PaMnNaN$_3$ in C2/m, #12 / r²SCAN / energy separation to the next valence band of the same spin 0.00 eV
Ru$_3$PtY$_2$Ba$_6$O$_{18}$ in P3m1, #156 / r²SCAN / energy separation to the next valence band of the same spin 0.03 eV
K3CeBi2S6 in C2/m / r2SCAN+rVV10 / energy separation to the next valence band of the same spin 1.69 eV / ΔE to VB top of opposite spin 1.71 eV
ZnAgSrF$_6$ in C2/c, #15 / r²SCAN / energy separation to the next valence band of the same spin 0.17 eV
MoMg$_3$N$_3$ in Cmcm, #63 / r²SCAN / energy separation to the next valence band of the same spin 0.43 eV
NaSm2IrO6 in P21/c / r²SCAN / energy separation to the next valence band of the same spin 0.00 eV
CrBeY$_3$S$_7$ in P6$_3$, #173 / r²SCAN / energy separation to the next valence band of the same spin 0.01 eV
MgCoSn$_2$V$_3$P$_6$O$_{24}$ in P1, #1 / r2SCAN+U / energy separation to the next valence band of the same spin 0.02 eV / ΔE to VB top of opposite spin 1.21 eV
Ba$_2$MnB$_2$O$_6$ in C2/m, #12 / r2SCAN+U / energy separation to the next valence band of the same spin 0.38 eV
TiCrCuS$_4$ in Cm, #8 / r²SCAN / energy separation to the next valence band of the same spin 0.12 eV
alluaudite-type NaFe$_3$P$_3$O$_{12}$ / r2SCAN+U / energy separation to the next valence band of the same spin 0.00 eV
Pm$_3$CeCs$_4$S$_8$ in R$\bar{3}$m, #166 / r2SCAN+rVV10 / energy separation to the next valence band of the same spin 1.96 eV / ΔE to VB top of opposite spin 1.94 eV
CoZnBiO$_5$ in P2$_1$/c, #14 / r2SCAN+U / energy separation to the next valence band of the same spin 0.00 eV
KO4OsSr in I4mm / r²SCAN / energy separation to the next valence band of the same spin 0.00 eV
MoMgF$_5$ in C2/c, #15 / r2SCAN+U / energy separation to the next valence band of the same spin 0.28 eV
CsPa2Cl8 in P-1 / r2SCAN+rVV10 / energy separation to the next valence band of the same spin 0.25 eV
CrRb$_2$Cl$_2$F$_4$ in I4/mmm, #139 / r2SCAN+U / energy separation to the next valence band of the same spin 0.00 eV
CoSrSbO$_5$ in C2/c, #15 / r2SCAN+U / energy separation to the next valence band of the same spin 0.00 eV
Fe$_2$Si$_2$O$_7$ in P2$_1$/c, #14 / r2SCAN+U / energy separation to the next valence band of the same spin 0.00 eV
VGa$_4$LiO$_8$ in C2/m, #12 / r2SCAN+U / energy separation to the next valence band of the same spin 0.10 eV
GdLaCs$_2$O$_4$ in P$\bar{3}$m1, #164 / r²SCAN / energy separation to the next valence band of the same spin 0.03 eV
CoPb$_2$TeO$_6$ in R$\bar{3}$, #148 / r2SCAN+U / energy separation to the next valence band of the same spin 0.01 eV
AuPbTl$_2$Br$_6$ in P$\bar{1}$, #2 / r2SCAN+rVV10 / energy separation to the next valence band of the same spin 0.49 eV
CuBaF$_5$ in C2/m, #12 / r²SCAN / energy separation to the next valence band of the same spin 0.41 eV
RhZnCa$_2$O$_6$ in P2$_1$/c, #14 / r²SCAN / energy separation to the next valence band of the same spin 0.05 eV
Ni$_6$OF$_{11}$ in P1, #1 / r2SCAN+U / energy separation to the next valence band of the same spin 0.10 eV
CoFe$_2$P$_3$O$_{12}$ in R$\bar{3}$c, #167 / r2SCAN+U / energy separation to the next valence band of the same spin 0.00 eV
NiRuF6 in R-3 / r2SCAN+U / energy separation to the next valence band of the same spin 0.58 eV
V$_2$Cu$_2$O$_7$ in C2/m, #12 / r²SCAN / energy separation to the next valence band of the same spin 0.05 eV
IrInScO$_6$ in P$\bar{3}$1c, #163 / r²SCAN / energy separation to the next valence band of the same spin 0.00 eV
MgCuGe$_2$O$_6$ in C2/c, #15 / r²SCAN / energy separation to the next valence band of the same spin 0.00 eV
Ca$_2$Fe(PO$_4$)$_2$·4H$_2$O in P$\bar{1}$, #2 / r2SCAN+U / energy separation to the next valence band of the same spin 1.66 eV / ΔE to VB top of opposite spin 0.98 eV